1. MgIn₄Ga [C2/m, No. 12]: DFT-r2SCAN ε_2^inter(3 eV) 4.6, ε_2^inter(5 eV) 0.93
2. NbVRh₆ [P4/mmm, No. 123]: DFT-r2SCAN ε_2^inter(3 eV) 29, ε_2^inter(5 eV) 6.6
3. ThZrN2Te [P21/m]: DFT-r2SCAN E_above_hull 14 meV atom⁻¹, E_coh 6.55 eV atom⁻¹, density ρ 7.52 g/cc, formation energy E_f calculated with spin–orbit coupling (SOC) -1.851 eV atom⁻¹
4. Mg₅Bi [Cmmm, No. 65]: DFT-r2SCAN perceptual lightness L* 89, a* value 0.00, colour coordinate b* -1, C* value in CIELAB color space 1
5. ZrCrAl6 [P4/mmm]: DFT-r2SCAN perceptual lightness L* 77, a* value 2, colour coordinate b* -4, C* value in CIELAB color space 4
6. VAu₂ [I4/mmm, No. 139]: DFT-PBEsol (remark: not the ground state) lowest zone-centre optic mode frequency (negative when imaginary) 126.8 1/cm
7. LiAu₂Si [Fm-3m, No. 225]: PET-OMat-S (machine-learned potential) lowest zone-centre optic mode frequency (negative when imaginary) 68.50 1/cm
8. TiGa6 [P63/mmc]: DFT-r2SCAN wavelength of the dip in R(λ) 410 nm, dip reflectivity R_dip 57 %
9. Si2NCl5 [P21/c]: DFT-HSE06 calculated E_g^dir 6.76 eV, calculated band gap including spin-orbit coupling 6.75 eV
10. TiNi₄Al₅(1 0 1) surface [P4/mmm, No. 123], 11.2-Å-thick slab: DFT-HSE06 (remark: doubtful: it includes the strain energy of another functional's geometry) surface energy per unit area 2.3 J m⁻²
11. In₂GaF₅ [C2/c, No. 15], Mg_Ga: r²SCAN+rVV10 with HSE06 band edges (remark: further charges may be stable) spectral width of the emission at T = 300 K (e⁻ capture, initial q = 0) 0.61 eV
12. NaFe(SeO₃)₂ [Pnma, No. 62]: r²SCAN+U (remark: has imaginary modes; without LO-TO splitting) highest-frequency Γ mode without LO–TO splitting 854 1/cm
13. I-42d CuInS2(101) on F-43m ZnTe(110): r²SCAN+rVV10 with HSE06 band edges barrier height for holes going from CuInS₂ to ZnTe -0.199 eV, barrier height for electrons going from ZnTe to CuInS₂ -1.04 eV
14. BaCuMg₂Se₄ [Cmcm, No. 63]: DFT-r2SCAN ρλ along the worst axis 118 ×10⁻¹⁶ Ω m²
15. SrCr(PO₄)₂ [C2/m, No. 12]: r²SCAN+U shifted to the HSE06 gap calculated absorption onset relative to the band gap 0.04 eV, photon energy hν at the 10 per micron onset of direct absorption 1.94 eV, 589 nm absorption coefficient due to k-conserving transitions 7.1 per μm, ideal PCE at 0.5 μm absorber thickness (direct transitions only) 24.1 %
16. ZnInGaO4 [Cmcm], (010) surface, ending in 2 O over ZnGa: DFT-r2SCAN occupied surface-state level above the bulk VBM 0.76 eV, direction-averaged surface stress (tensile positive) 0.3 N/m
17. PbBeZn2S4 [P3m1]: DFT (LDA) hole eff. mass (directional harmonic avg.) 0.743 mₑ
18. FeGe₂(1 1 1) surface [Fm-3m, No. 225], terminated by Ge over Fe: DFT-r2SCAN workfunction 4.8 eV
19. Y₂Pt₃Zn [P6₃/mmc, No. 194]: DFT-r2SCAN minimum Pt–Zn interatomic distance 2.63 Å, minimum Y–Pt interatomic distance 3.02 Å
20. amorphous Ca40Si38Al22 oxide: r²SCAN+rVV10 (remark: a learned potential made the glass; this method failed its lab check; its conductivities tend to be low) harmonic (Allen-Feldman) thermal conductivity at 600 K 1.00 W/(m K)
21. CaMgTi2O6 [C2/c]: DFT-r2SCAN average atomic basin volume of calcium from Bader analysis 12.0 Å3, average atomic basin volume of magnesium from Bader analysis 4.8 Å3, average atomic basin volume of titanium from Bader analysis 8.1 Å3, average atomic basin volume of oxygen from Bader analysis 15.4 Å3
22. Ti₂TaO₆ [P4₂nm, No. 102]: r²SCAN+U shifted to the HSE06 gap refractive index in the long-wavelength limit 2.37, ε_inf 5.64, n at 589 nm 2.58, Δn(λ → ∞) 0.289, birefringence value (Δn) at λ = 589 nm 0.647, photon energy hν at the 1 per micron onset of direct absorption 1.88 eV
23. Pd₈Zn₂S [Immm, No. 71]: DFT-r2SCAN minimum Pd–S interatomic distance 2.30 Å, minimum Pd–Zn interatomic distance 2.68 Å, first-neighbor distance r(Pd–Pd) 2.69 Å
24. Rh2Ir3Pt2 [Cmmm]: DFT-r2SCAN unscreened free-electron (Drude) plasma energy 6.01 eV, minimum unscreened plasma energy over polarizations 4.74 eV, plasmonic quality factor −ε_1/ε_2 at 633 nm 0.86, solar energy absorption of an opaque layer 20 %, luminous transmittance T_lum for a 10 nm thin film 10 %, spectral width of the indefinite-permittivity range 0.00 eV